Simulation summary

DFT-r2SCAN predicts that Ir2ZnAl [P4/mmm, #123] has an energy of the highest-frequency phonon mode of 49 meV. DFT-r2SCAN gives CsKSb2SSe3 [P1, #1] (ε_biax = -2.25% in the (001) plane) an εs of 17. r2SCAN+rVV10 predicts that KLi2LaSb2 [P-3m1] has a VB1–VB2 splitting of 0.00 eV. PET-MAD-S 1.6+D3(BJ) (machine-learned potential) predicts that MgY2Te4 [R-3m, #166] (using the MgBi2Te4 cell parameters) has a frequency of the lowest Γ-point optical mode (negative values denote imaginary frequencies) of 32.16 cm⁻¹. DFT-r2SCAN gives NiPd7Cu4 [P-1, #2] a Ni 3d contribution to N(EF) in states per eV per Ni atom of 0.85, a Pd 4d contribution to N(EF) in states per eV per Pd atom of 0.60 and a Cu 3d contribution to N(EF) in states per eV per Cu atom of 0.18. DFT-r2SCAN gives NbCu5 [Cmmm, #65] (remark: without LO-TO splitting) a top zone-centre optical mode of 252 cm⁻¹. DFT-r2SCAN predicts that K2CdBr2Cl2 [C2/m] (-2.25% biaxial strain in the (001) plane, other dimensions held) has a frequency of the lowest Γ-point optical mode (negative values denote imaginary frequencies) of 56.83 cm⁻¹. r2SCAN+rVV10 gives Ba6Bi2AsN [P2_1/c, #14] a main component Vzz of the EFG tensor at Bi of -10.2 ×10²¹ V/m², an asymmetry parameter of the electric field gradient at Bi of 0.94, a magnitude of the Bi quadrupole coupling constant of 104 MHz, a maximum bismuth nuclear quadrupole resonance (NQR) frequency of 16.1 MHz, a main component Vzz of the EFG tensor at As of 2.18 ×10²¹ V/m² and an asymmetry parameter of the electric field gradient at As of 0.50.